First-principles data

Ir2SiGeP2 in Pm, 2 + 2 superlattice; r²SCAN; average nearest-neighbor distance around Ge (CN = 6): 2.614 Å; average nearest-neighbor distance around Si (CN = 6): 2.574 Å